Calculated properties

Co$_2$O(PO$_4$) in #15 / r2SCAN+U / mean spin-splitting energy over the uppermost 1 eV of the occupied bands: 0.046 eV / mean spin-splitting energy over the first 1 eV of the unoccupied bands: 0.050 eV